Computed values

YAs3O8 (space group No. 8) / GGA-PBEsol / volume of the unit cell (Z = 2) 263.2 Å³
ZrTiN2 (space group No. 187) / DFT-LDA / volume of the unit cell (4 atoms) 41.36 Å³
Y2O2Se (space group I4/mmm) / GGA-PBEsol / volume of the unit cell (10 atoms) 171.6 Å³
BaSr2Sc2O6 (space group No. 139) / HSE06 hybrid DFT / volume of the unit cell (Z = 2) 345.8 Å³
SnAl6 (space group No. 12) / PET-OMat-S (machine-learned potential) / volume of the unit cell 260.4 Å³ / number of formula units Z 2
simple cubic Sb / PET-MAD-S 1.6 (machine-learned potential) / volume of the unit cell 29.28 Å³ / number of atoms in the cell 1 / volume per atom 29.28 Å³
Pb2GeSe3 (space group No. 164) / GGA-PBE / volume of the unit cell 164.6 Å³ / number of formula units Z 1
Ag2WSe4 (space group No. 121) / r2SCAN+rVV10 / volume of the unit cell (Z = 2) 372.4 Å³ / volume per atom 26.60 Å³
Sc2PdCu (space group No. 123) / vdW-DF-cx / volume of the unit cell (Z = 1) 68.40 Å³
Y3Pd2 (space group No. 12) / r2SCAN meta-GGA / volume of the unit cell 495.0 Å³ / number of formula units Z 4 / volume per atom 24.75 Å³
2H-SiGe / GGA-PBE / volume of the unit cell (4 atoms) 87.68 Å³
zinc-blende AlP (space group F-43m) / LAK / volume of the unit cell (8 atoms) 166.2 Å³